GGA-PBEsol predicts that hexagonal Ba$_{2}$Al$_{3}$Si in P-6m2 has a unit cell volume of 171.3 Å³, a number of atoms in the cell of 6 and a volume per atom of 28.55 Å³.
r²SCAN gives orthorhombic ordered Hg$_{0.5}$Zn$_{0.5}$Se in Pmn2$_{1}$ a unit cell volume of 207.0 Å³ and a number of atoms in the cell of 8.
r²SCAN gives monoclinic Cs$_{3}$Gd$_{2}$O$_{5}$ in Pm a unit-cell volume (20 atoms) of 403.8 Å³.
GGA-PBE predicts that Ti2CrCo3 in P63/mmc has a unit cell volume of 149.3 Å³ and a number of atoms in the cell of 12.
SevenNet-l3i5+D3(BJ) (machine-learned potential) predicts that rhombohedral ordered BiSbSe$_{1.5}$Te$_{1.5}$ in R3m has a volume of the unit cell (hexagonal axes, 30 atoms) of 889.5 Å³ and a volume per atom of 29.65 Å³.
r²SCAN gives tetragonal Ca$_{47}$MnSn$_{16}$O$_{16}$ in I4/mmm a volume of the conventional unit cell of 3555 Å³, a number of formula units Z of 2 and a volume per atom of 22.22 Å³.
r2SCAN+rVV10 predicts that trigonal AuOBr in P3m1 has a unit-cell volume of 179.3 Å³, a number of formula units Z of 3 and a volume per atom of 19.92 Å³.
r²SCAN predicts that tetragonal Sc$_{2}$Ni$_{2}$Ge in I4/mmm has a unit-cell volume of 168.1 Å³, a number of atoms in the cell of 10 and a volume per atom of 16.81 Å³.
r2SCAN+U predicts that trigonal HgCrMoF$_{6}$ in P-31c has a unit-cell volume (Z = 2) of 392.9 Å³ and a volume per atom of 21.83 Å³.
PET-OMAD-S (machine-learned potential) predicts that BaAg2AlSe4 in I-42m has a conventional cell volume of 401.6 Å³, a number of atoms in the cell of 16 and a volume per atom of 25.10 Å³.
GGA-PBE predicts that tetragonal silver indium diselenide in P4/mmm has a unit cell volume (Z = 1) of 91.95 Å³.
r²SCAN gives tetragonal ordered Sc$_{0.5}$In$_{0.25}$Al$_{0.25}$N in P4mm a cell volume of 88.95 Å³ and a number of atoms in the cell of 8.
SevenNet-0 (machine-learned potential) gives trigonal Pb$_{2}$MgF$_{6}$ in P-3m1 a cell volume V of 139.9 Å³, a number of atoms in the cell of 9 and a volume per atom of 15.55 Å³.
GGA-PBEsol predicts that hexagonal potassium nonahydridorhenate(VII) in P-62m has a unit cell volume of 423.7 Å³ and a number of formula units Z of 3.
r2SCAN+U predicts that monoclinic Ag$_{2}$CuFeO$_{4}$ in P2/m has a unit cell volume (8 atoms) of 96.80 Å³.
r²SCAN gives trigonal LaMg$_{2}$Bi$_{2}$ in P-3m1 a unit-cell volume of 154.8 Å³ and a number of formula units Z of 1.
GGA-PBEsol predicts that orthorhombic sodium niobium oxide in Amm2 has a unit cell volume (Z = 2) of 123.5 Å³ and a volume per atom of 12.35 Å³.
PBE+D3 predicts that rock-salt RbBr in Fm-3m has a cell volume V of 345.1 Å³ and a number of formula units Z of 4.
GGA-PBEsol predicts that monoclinic YScAl$_{2}$N$_{4}$ in C2/m has a unit cell volume of 169.0 Å³ and a number of atoms in the cell of 16.
vdW-DF-cx gives cubic MgZrPdIn in F-43m a unit cell volume (Z = 4) of 306.6 Å³.
r2SCAN+rVV10 predicts that triclinic C$_{8}$H$_{8}$N$_{2}$O$_{2}$ in P-1 has a unit cell volume of 346.0 Å³ and a number of formula units Z of 2.
r²SCAN predicts that tetragonal WMn$_{5}$Al$_{2}$ in P4/mmm has a conventional cell volume (8 atoms) of 113.1 Å³.
MACE-MPA-0 (machine-learned potential) gives cubic Sr$_{4}$Al$_{6}$O$_{12}$Te in I-43m a conventional cell volume (46 atoms) of 854.3 Å³.
MACE-MPA-0 (machine-learned potential) gives hexagonal MgW$_{4}$AlC$_{2}$ in P-6m2 a volume of the conventional unit cell of 110.0 Å³ and a number of formula units Z of 1.